Computed values

hexagonal TiWC$_2$ (P6$_3$/mmc), H$_{\mathrm{i}}$ by DFT (r2SCAN) -> change of the cell's net moment with one H atom added 0.00 μB